DFT results

- orthorhombic Ca2PbO4 (calcium lead oxide) [#55], at 300 K: r²SCAN percentage ratio of third-order to harmonic forces under classical thermal sampling 18, % of heat-carrying phonon scattering from 4ph processes 7, percentage contribution of tunneling to thermal conductivity 5